We ran HISS on Sc₂ZrZn (space group P4/mmm) and found that its calculated band-gap energy is 0.00 eV. When CaAu₂(SO₄)₄ (space group C2/m) (300 K) is calculated with r²SCAN, the cubic force at classical thermal amplitudes (% of harmonic) is 12, the % of heat-carrying phonon scattering from 4ph processes is 14 and the 100 × κ_C/(κ_P + κ_C) is 10. When K₂NbO₂F₃ (space group Pnma) is calculated with r²SCAN, the F 2p orbital occupancy per atom is 5.7 and the VBM-referenced center of mass of the occupied F 2p partial DOS is -2.51 eV. We ran r²SCAN+U on CrTaO₄ (space group C2/m) and found that its mean Cr spin moment together with the spin it induces in its surroundings is 3 μB. We ran r²SCAN+rVV10 on a film of BaZnF₄(010) (Cmc2₁) on MoSe₂(0001) (P6₃/mmc) and found that its separation work is 0.309 J/m², its minimum distance across the interface d_min is 3.03 Å and its interface dipole is -0.115 eV. We ran r²SCAN on Ba₂Pt₃AuSi₄ (space group P4̄m2) and found that its ΔE_f is -0.77 eV atom⁻¹. When the neutral V_Sr defect (site 2 of 2) in Sr₃MnN₃ (space group Cmcm) (28-atom supercell) is calculated with PBEsol0, the calculated widest DOS gap near the Fermi level E_F is 0.743 eV, the calculated occupied-unoccupied gap is 0.743 eV, the cell spin magnetic moment is 0.000 μB and the largest local magnetic moment (spin contribution) is 1.823 μB. When Y₂N (space group R3̄m) is calculated with r²SCAN+rVV10, the shear modulus μ is 31.3 GPa, the modulus of elasticity in tension is 83.4 GPa, the Poisson coefficient is 0.33, the mass per unit volume is 5.07 g cm⁻³, the incompressibility K is 81.0 GPa and the universal elastic anisotropy (A_U) is 11. When hexagonal La(OH)₃ (space group P6₃/m) is calculated with r²SCAN, the shear modulus μ is 20 GPa and the modulus of elasticity in tension is 54 GPa. When cubic Sr₂NiWO₆ (space group Fm3̄m) is calculated with r²SCAN+U and HSE06 (remark: has imaginary modes), the high-frequency dielectric constant is 4.35, the refractive index is 2.09, the birefringence is 0.000, the sub-bandgap reflectance is 0.124, the high-frequency polarizability α_∞ is 15.5 Å³ per formula unit and the highest polar LO phonon frequency is 787 cm^-1. We ran r²SCAN on ZrNi₉Zn₂ (space group R3̄m) and found that its Zn quadrupolar coupling constant C_Q (absolute value) is 0.561 MHz and its highest-frequency Zn NQR line is 0.168 MHz. We ran r²SCAN + SOC on negative charge carriers (e⁻) in Ho₂Be₂SiO₇ (space group P4̄2₁m) and found that its absolute Seebeck coefficient S(T = 300 K) at doping level N = 1e+18 cm⁻³ is -426 μV/K, its absolute Seebeck coefficient S(T = 300 K) at doping level N = 1e+19 cm⁻³ is -234 μV/K, its absolute Seebeck coefficient S(T = 300 K) at doping level N = 1e+20 cm⁻³ is -81 μV/K and its absolute Seebeck coefficient S(T = 300 K) at doping level N = 1e+21 cm⁻³ is -14 μV/K.